Computed values

According to DFT-r2SCAN, Ca2Pt3AgSn4 (P-4m2) has a ΔE_hull of 67 meV atom⁻¹, a cohesive energy of 4.39 eV atom⁻¹, a density of states at the Fermi level of 0.40 per eV per atom, a bare linear specific-heat coefficient γb of 9.4 mJ/(mol K²), a density of 9.13 g/cm³ and a formation energy with SOC of -0.661 eV atom⁻¹.
According to r2SCAN+rVV10, K₂U₂ZrSe₆ (No. 12) has a ΔE_hull of 18 meV atom⁻¹, a cohesive energy of 4.89 eV atom⁻¹, a density of states at the Fermi level of 0.10 per eV per atom, a bare linear specific-heat coefficient γb of 2.6 mJ/(mol K²), a density of 5.51 g/cm³ and a formation energy with SOC of -1.599 eV atom⁻¹.
At the DFT-r2SCAN level, MgPd₄Ag (No. 65) shows a ΔE_hull of 30 meV atom⁻¹, a cohesive energy of 3.81 eV atom⁻¹, a density of states at the Fermi level of 0.45 per eV per atom, a bare linear specific-heat coefficient γb of 6.30 mJ/(mol K²) and a density of 10 g/cm³.
According to PBEsol+DMFT, NiCu₂ (No. 164) (uniaxially strained by +0.75% along [112̄0]) has a linear specific heat coefficient γ of 7.443 mJ/(mol K²).